Within r2SCAN and HSE06, BaCu₄TiO₁₇P₄ in #90 (remark: signs depend on the cell's orientation) is found to have a piezoelectric constant e14 of 0.00 C/m².